HfZrO4 (Pc), Si on Hf's site next to W on Hf's site, an ordered alloy by PBE0 (remark: some electrons of Si_Hf–W_Hf(-6) may be the host's own; Si_Hf–W_Hf(-6) may not be converged; the host may rearrange around Si_Hf–W_Hf(-6); some electrons of Si_Hf(-2) may be the host's own; some electrons of W_Hf(-4) may be the host's own) -> E_bind (Si_Hf²⁻ + W_Hf⁴⁻ -> (Si_Hf–W_Hf)⁶⁻, isolated defects minus complex) -0.38 eV
trigonal Ti3TaCd2C2 (P3m1) by PET-MAD-S 1.6 (machine-learned potential) -> wavenumber of the lowest-lying optical phonon at the Brillouin zone centre (negative if imaginary) 54.38 cm^-1
orthorhombic LaRhBi (Pnma) by r²SCAN -> avg. Bader charge (La) 1.46 e, avg. Bader charge (Rh) -1.00 e, avg. Bader charge (Bi) -0.45 e
monoclinic Cu2ZnSnTe3Se (Cm), (010) face, CuTe-terminated, with CuTe beneath by r2SCAN+rVV10 -> electron work function 5.28 eV